Simulation summary

Calculations on triclinic C32H28Cu2N4O12 (space group P-1) with DFT-HSE06 yield a maximum absolute site-projected moment within Cu spheres of 0.75 Bohr magnetons.